Calculated properties

- Mo2CdC (space group R3m, rhombohedral): PET-OMAD-S (machine-learned potential) cell volume (hexagonal axes) 170.4 Å³, number of atoms in the cell 12